Computed values

Compound  Space group  Theory  Unit cell volume (hexagonal axes, Z = 3) [Å³]
α-AgGaO2  R-3m, No. 166  HSE06+D3  140.4